Calculated properties

Task: estimate the r²SCAN result for Ca2Pt4InGe3 (space group P-4m2).
Answer: width of hyperbolic range 0.00 eV and mean interband ε2 from 800 to 2500 nm 40

Task: estimate the r²SCAN result for Rh2Cu2Ca5O12 (space group No. 1).
Answer: bulk modulus 98 GPa